Within DFT-r2SCAN, Mg$_{2}$SSe$_{4}$Zn$_{3}$ (space group R3m, No. 160) is found to have a volume of the unit cell (hexagonal axes) of 701.2 Å³ and a number of atoms in the cell of 30.
LaAu5In (space group P4/nmm) was studied in DFT-r2SCAN, where its volume of the unit cell (14 atoms) equals 287.7 Å³.
NaCuTe (space group P213) was studied in r²SCAN+rVV10, where its volume of the unit cell (Z = 4) equals 310.3 Å³.
Ga$_{3}$In$_{3}$SeTe$_{5}$ (space group Cm, No. 8) was studied in HSE06+D3, where its volume of the unit cell (Z = 2) equals 778.9 Å³.
Within EAM (force field), Co$_{2}$Pt$_{3}$ (space group C2/m, No. 12) is found to have a volume of the unit cell of 133.1 Å³ and a number of atoms in the cell of 10.
Al$_{3}$InP$_{4}$ (space group I$\bar{4}$2m, No. 121) was studied in DFT-PBEsol, where its volume of the unit cell equals 344.8 Å³, its number of atoms in the cell equals 16 and its volume per atom equals 21.55 Å³.
AlAs$_{3}$Ga$_{2}$ (space group Cm, No. 8) was studied in DFT-PBEsol, where its volume of the unit cell (Z = 2) equals 276.1 Å³.
NbRhSi (space group F$\bar{4}$3m, No. 216) was studied in DFT-r2SCAN, where its volume of the unit cell (12 atoms) equals 202.9 Å³.
Within optB88-vdW, pyrite cobalt disulphide is found to have a volume of the unit cell (12 atoms) of 169.4 Å³.
ClInS$_{4}$Sb$_{2}$ (space group P2$_{1}$/m, No. 11) was studied in r²SCAN+rVV10, where its volume of the unit cell (16 atoms) equals 397.4 Å³.
Within rVV10, Ge$_{2}$S$_{4}$SnTe$_{2}$ (space group Cm, No. 8) is found to have a volume of the unit cell of 446.7 Å³, a number of atoms in the cell of 18 and a volume per atom of 24.82 Å³.
Within DFT-r2SCAN, Al$_{2}$AuCr (space group Pm, No. 6) is found to have a volume of the unit cell of 123.7 Å³ and a number of atoms in the cell of 8.
CuNi$_{10}$Te$_{2}$TlZn$_{7}$ (space group I4mm, No. 107) was studied in DFT-r2SCAN, where its volume of the unit cell (Z = 2) equals 597.7 Å³.
Co$_{6}$NiRh$_{4}$Ru (space group P$\bar{1}$, No. 2) was studied in SevenNet-l3i5 (machine-learned potential), where its volume of the unit cell equals 148.8 Å³, its number of formula units Z equals 1 and its volume per atom equals 12.40 Å³.
Within r²SCAN+U, AgCrO$_{6}$Pu (space group P$\bar{3}$1c, No. 163) is found to have a volume of the unit cell of 224.8 Å³ and a number of formula units Z of 2.
CsCl-type rubidium iodide (space group Pm$\bar{3}$m, No. 221) was studied in DFT-PBE, where its volume of the unit cell (2 atoms) equals 90.87 Å³.
GeIr$_{2}$Ni$_{2}$Si (space group P4mm, No. 99) was studied in DFT-HSE06, where its volume of the unit cell equals 75.37 Å³, its number of formula units Z equals 1 and its volume per atom equals 12.56 Å³.
LiLuS$_{2}$ (space group R$\bar{3}$m, No. 166) was studied in vdW-DF-C09, where its volume of the unit cell (hexagonal axes) equals 226.1 Å³, its number of atoms in the cell equals 12 and its volume per atom equals 18.84 Å³.
zircon gadolinium orthovanadate was studied in DFT-r2SCAN, where its volume of the unit cell (Z = 4) equals 330.0 Å³.
HfTi2VO8 (space group Pm) was studied in DFT-r2SCAN, where its volume of the unit cell (12 atoms) equals 129.8 Å³ and its volume per atom equals 10.82 Å³.
Within rigid-ion Morse (force field), anatase-type ZrO2 (space group I41/amd) is found to have a volume of the unit cell (Z = 4) of 171.0 Å³ and a volume per atom of 14.25 Å³.
Within HSEsol, Ti3VNiZn (space group Imm2) (remark: doubtful: it relaxed to a cell whose proportions differ from the given one's by over 8%) is found to have a volume of the unit cell (Z = 4) of 343.3 Å³.
NaCaIn2Se4 (space group I-4m2) was studied in r²SCAN+rVV10, where its volume of the unit cell (Z = 2) equals 386.9 Å³ and its volume per atom equals 24.18 Å³.
AlGa$_{4}$InSb$_{6}$ (space group Cm, No. 8) was studied in DFT-HSE06, where its volume of the unit cell equals 718.1 Å³ and its number of formula units Z equals 2.